DFT results

At the HSE06 + SOC level, the interface of Al0.75In0.25P with GaAs grown on GaAs(001) shows an electron barrier from the first layer into the second of 0.078 eV, a hole barrier from the first layer into the second of -0.823 eV, a theoretical first layer's gap of 2.049 eV and a theoretical second layer's gap of 1.304 eV.

At the HSE level, NaCl-type mercury monoxide (initial space group I4/mmm) (remark: doubtful: it includes the strain energy of another functional's geometry) shows a formation energy of -0.1 eV/atom. In the lab, HgO (red, Pnma) shows a formation enthalpy of -90.8 kJ/mol (298.15 K).

According to SevenNet-l3i5 (machine-learned potential), LaPd2GeSi (I4mm) has a bulk modulus of 113 GPa.

According to r²SCAN, Na4Mg(SCN)6 (P-31c) has a quadrupole coupling size (S) of 36.0 MHz and a highest NQR line (S) of 18.0 MHz.

At the BLYP level, Heusler SnHfRu2 (Fm-3m) shows a lattice constant a of 6.541 Å.

According to r2SCAN+U, orthorhombic Ga2CoTeO8 (Cmmm) has a nearest neighbours (Co–O) of 1.83 Å, a nearest neighbours (Te–O) of 1.91 Å and a nearest neighbours (Ga–O) of 1.92 Å.

According to r2SCAN+rVV10, tetragonal PdCs2I4(102) surface (P4/mmm) (remark: may be polar) has a surface energy of 0.2 J/m2.

At the r²SCAN level, tetragonal Pt3VLa2Si4 (P-4m2) shows a plasma frequency of 1.85 eV, a rms Fermi velocity of 3.61 ×10⁵ m/s, a resistivity times mean free path of 58.1 ×10⁻¹⁶ Ω m², a lowest plasma frequency of 0.78 eV, a highest plasma frequency of 2.19 eV and a resistivity times mean free path along best axis of 41.8 ×10⁻¹⁶ Ω m².